DFT results

Calculations on Te₂SO₇ (Pmn2₁, orthorhombic) with r2SCAN+rVV10 and r2SCAN yield an elastic constant C11 of 82.9 GPa, an elastic constant C12 of 43.9 GPa, an elastic constant C13 of 23.1 GPa, an elastic constant C22 of 58.2 GPa, an elastic constant C23 of 15.7 GPa and an elastic constant C33 of 56.7 GPa.

Calculations on CaTi₂O₅ (Pmmn, orthorhombic) with r²SCAN yield an elastic constant C44 of 29.8 GPa, an elastic constant C55 of 48.0 GPa and an elastic constant C66 of 98.7 GPa.

With r²SCAN, we obtain for Ho₂Fe₂Si₂C (C2/m, monoclinic) an elastic constant C11 of 222 GPa, an elastic constant C12 of 46.4 GPa, an elastic constant C13 of 37.9 GPa, an elastic constant C22 of 244 GPa, an elastic constant C23 of 90.6 GPa and an elastic constant C33 of 199 GPa.

Calculations on Eu₂Te₄O₁₁ (C2/c, monoclinic) with r²SCAN yield an elastic constant C44 of 33.7 GPa, an elastic constant C55 of 42.2 GPa, an elastic constant C66 of 46.2 GPa, an elastic constant C15 of -12.6 GPa, an elastic constant C25 of -8.3 GPa and an elastic constant C35 of -18.5 GPa.

With r2SCAN+U, we obtain for BaGd₂CoO₅ (Immm, orthorhombic) an elastic constant C44 of 43.6 GPa, an elastic constant C55 of 88.5 GPa and an elastic constant C66 of 40.9 GPa.

With r2SCAN+rVV10, we obtain for Sb2Se (C2/m) an elastic constant C44 of 53.9 GPa, an elastic constant C55 of 38.9 GPa, an elastic constant C66 of 18.2 GPa, an elastic constant C15 of -46.9 GPa, an elastic constant C25 of 15.9 GPa and an elastic constant C35 of 7.1 GPa.

Calculations on C₁₈H₁₀N₄O₄Zn (P-1, triclinic) with r2SCAN+rVV10 yield an elastic constant C24 of 0.8 GPa, an elastic constant C25 of -2.6 GPa, an elastic constant C26 of 5.6 GPa, an elastic constant C34 of 3.6 GPa, an elastic constant C35 of -0.7 GPa and an elastic constant C36 of -7.6 GPa.

Calculations on W2Mn2Fe2GaAl (P-4m2) with r²SCAN yield an elastic constant C11 of 328 GPa, an elastic constant C12 of 53.9 GPa, an elastic constant C13 of 120 GPa, an elastic constant C33 of 234 GPa, an elastic constant C44 of 139 GPa and an elastic constant C66 of 64.5 GPa.

With r2SCAN+rVV10, we obtain for Y4BTe3 (Cmmm) an elastic constant C11 of 119 GPa, an elastic constant C12 of 38.6 GPa, an elastic constant C13 of 56.5 GPa, an elastic constant C22 of 126 GPa, an elastic constant C23 of 25.5 GPa and an elastic constant C33 of 130 GPa.

With r²SCAN, we obtain for Zr₅NiSn₃ (P6₃/mcm, hexagonal) an elastic constant C11 of 214 GPa, an elastic constant C12 of 88.3 GPa, an elastic constant C13 of 65.1 GPa, an elastic constant C33 of 196 GPa and an elastic constant C44 of 62.4 GPa.

With r2SCAN+rVV10, we obtain for Rb₂CdP₂Se₆ (P2₁/c, monoclinic) an elastic constant C11 of 66.6 GPa, an elastic constant C12 of 10.1 GPa, an elastic constant C13 of 10.9 GPa, an elastic constant C22 of 33.1 GPa, an elastic constant C23 of 14.7 GPa and an elastic constant C33 of 25.0 GPa.

With r²SCAN, we obtain for Rh₄Zn₃Sb (I4/mmm, tetragonal) an elastic constant C11 of 321 GPa, an elastic constant C12 of 118 GPa, an elastic constant C13 of 144 GPa, an elastic constant C33 of 289 GPa, an elastic constant C44 of 95.4 GPa and an elastic constant C66 of 65.0 GPa.